First-principles data

r2SCAN meta-GGA predicts that AgTa3O8 [P21/c] has an electronic part of the relative permittivity at the r²SCAN level of 5.15. r2SCAN meta-GGA gives the copper zinc gallium telluride CuZn2GaTe4 [I-42m, no. 121] an electronic part of the relative permittivity at the r²SCAN level of 9.43. r2SCAN meta-GGA predicts that ordered Mg0.75Cd0.25S [P-43m, no. 215] has an electronic part of the relative permittivity at the r²SCAN level of 4.13. r2SCAN meta-GGA predicts that BaGe2O5 [Cmce, no. 64] has an electronic part of the relative permittivity at the r²SCAN level of 3.77. r2SCAN meta-GGA gives Zn3Te2S [Cmc21, no. 36] an electronic part of the relative permittivity at the r²SCAN level of 7.03. r2SCAN meta-GGA predicts that the lead oxide PbO [P4/nmm, no. 129] has an electronic part of the relative permittivity at the r²SCAN level of 5.55. r2SCAN meta-GGA predicts that AgBiOTe [P4/nmm, no. 129] has an electronic part of the relative permittivity at the r²SCAN level of 14.23. r2SCAN meta-GGA predicts that BeSeO4 [I-4, no. 82] has an electronic part of the relative permittivity at the r²SCAN level of 2.68. r2SCAN meta-GGA predicts that CsSc2SbO6 [R-3, no. 148] has an electronic part of the relative permittivity at the r²SCAN level of 3.00. r2SCAN meta-GGA gives Ba2Sr3(BO3)3Cl [Pnma, no. 62] an electronic part of the relative permittivity at the r²SCAN level of 3.04. r2SCAN meta-GGA gives ScSbO4 [Cmmm, no. 65] an electronic part of the relative permittivity at the r²SCAN level of 4.14. r2SCAN meta-GGA predicts that ordered GaTe0.5Se0.5 [R3m, no. 160] has an electronic part of the relative permittivity at the r²SCAN level of 8.36. r2SCAN meta-GGA gives Ag2Ga2Al7BS16 [C2, no. 5] an electronic part of the relative permittivity at the r²SCAN level of 5.03.